Simulation summary

## bismuth(III) selenide (space group C2/m, no. 12)
r2SCAN+SOC results
remark: The undoped crystal's own electrons and holes change the coefficient by 10 μV/K or more up to 10¹⁹ per cm³ at 600 K and up to 10²⁰ at 900 K, and the second set's often at heavier doping and lower temperature too. Those values, of which some even have their sign reversed, hang on the gap, and on giving electrons and holes the same relaxation time. r2SCAN usually makes a gap too narrow. HSE06 gives these bands a gap of 0.57 eV
intrinsic σ/τ at 300 K: 0.0014 ×10¹⁸ per Ω m s
intrinsic σ/τ at 600 K: 0.17 ×10¹⁸ per Ω m s
intrinsic σ/τ at 900 K: 1.1 ×10¹⁸ per Ω m s

## barium monogermanide (space group Cmcm, no. 63)
r2SCAN+SOC results
remark: The undoped crystal's own electrons and holes change the coefficient by 10 μV/K or more up to 10²⁰ per cm³ at 300 K, up to 10²¹ at 600 K and up to 10²¹ at 900 K, and the second set's often at heavier doping and lower temperature too. Those values, of which some even have their sign reversed, hang on the overlap, and on giving electrons and holes the same relaxation time. r2SCAN can close a real gap. HSE06 gives these bands no gap
undoped electrical conductivity over relaxation time along the a axis at 300 K: 63 ×10¹⁸ per Ω m s
undoped electrical conductivity over relaxation time along the a axis at 600 K: 64 ×10¹⁸ per Ω m s
undoped electrical conductivity over relaxation time along the a axis at 900 K: 66 ×10¹⁸ per Ω m s
intrinsic b-axis conductivity per unit relaxation time (σ_b/τ) at T = 300 K: 14 ×10¹⁸ per Ω m s
intrinsic b-axis conductivity per unit relaxation time (σ_b/τ) at T = 600 K: 16 ×10¹⁸ per Ω m s
intrinsic b-axis conductivity per unit relaxation time (σ_b/τ) at T = 900 K: 18 ×10¹⁸ per Ω m s

## InAsS (space group P2_1/m, no. 11)
HSE06+SOC results
undoped electrical conductivity over relaxation time along the best-conducting direction at 300 K: 19 ×10¹⁸ per Ω m s
undoped electrical conductivity over relaxation time along the best-conducting direction at 900 K: 36 ×10¹⁸ per Ω m s
undoped electrical conductivity normalised by relaxation time τ (second principal axis, 300 K): 8.9 ×10¹⁸ per Ω m s
undoped electrical conductivity normalised by relaxation time τ (second principal axis, 600 K): 13 ×10¹⁸ per Ω m s
undoped electrical conductivity normalised by relaxation time τ (second principal axis, 900 K): 19 ×10¹⁸ per Ω m s

## CdZnTeSe (space group Cc, no. 9)
r2SCAN+SOC results
undoped electrical conductivity over relaxation time along the best-conducting direction at 600 K: 3.4e-05 ×10¹⁸ per Ω m s
undoped electrical conductivity over relaxation time along the best-conducting direction at 900 K: 0.0030 ×10¹⁸ per Ω m s
undoped electrical conductivity normalised by relaxation time τ (second principal axis, 600 K): 3e-05 ×10¹⁸ per Ω m s
undoped electrical conductivity normalised by relaxation time τ (second principal axis, 900 K): 0.0027 ×10¹⁸ per Ω m s
undoped conductivity-to-relaxation-time ratio in the third most conductive principal direction at 600 K: 2.9e-05 ×10¹⁸ per Ω m s
undoped conductivity-to-relaxation-time ratio in the third most conductive principal direction at 900 K: 0.0026 ×10¹⁸ per Ω m s

## InSbS (space group C2/m)
r2SCAN+SOC results
remark: The undoped crystal's own electrons and holes change the coefficient by 10 μV/K or more up to 10¹⁸ per cm³ at 900 K, and the second set's often at heavier doping and lower temperature too. Those values hang on the gap, and on giving electrons and holes the same relaxation time. r2SCAN usually makes a gap too narrow. HSE06 gives these bands a gap of 1.34 eV
intrinsic σ/τ at 600 K: 0.00011 ×10¹⁸ per Ω m s
intrinsic σ/τ at 900 K: 0.0073 ×10¹⁸ per Ω m s

## wurtzite copper hydride
HSE06+SOC results
undoped electrical conductivity over relaxation time along the a axis at 900 K: 0.00081 ×10¹⁸ per Ω m s
intrinsic c-axis conductivity per unit relaxation time (σ_c/τ) at T = 900 K: 0.0035 ×10¹⁸ per Ω m s

## BaZnPb (space group P6_3/mmc, no. 194)
r2SCAN+SOC results
remark: The undoped crystal's own electrons and holes change the coefficient by 10 μV/K or more up to 10²⁰ per cm³ at 300 K, up to 10²⁰ at 600 K and up to 10²¹ at 900 K, and the second set's often at heavier doping and lower temperature too. Those values, of which some even have their sign reversed, hang on the overlap, and on giving electrons and holes the same relaxation time. r2SCAN can close a real gap
intrinsic σ/τ at 300 K: 28 ×10¹⁸ per Ω m s
intrinsic σ/τ at 600 K: 29 ×10¹⁸ per Ω m s
intrinsic σ/τ at 900 K: 32 ×10¹⁸ per Ω m s

## stannite Cu2CdSiTe4
r2SCAN+SOC results
remark: The undoped crystal's own electrons and holes change the coefficient by 10 μV/K or more up to 10¹⁸ per cm³ at 600 K and up to 10¹⁹ at 900 K, and the second set's often at heavier doping and lower temperature too. Those values hang on the gap, and on giving electrons and holes the same relaxation time. r2SCAN usually makes a gap too narrow. HSE06 gives these bands a gap of 1.10 eV
intrinsic σ/τ at 300 K: 1.4e-05 ×10¹⁸ per Ω m s
intrinsic σ/τ at 600 K: 0.014 ×10¹⁸ per Ω m s
intrinsic σ/τ at 900 K: 0.19 ×10¹⁸ per Ω m s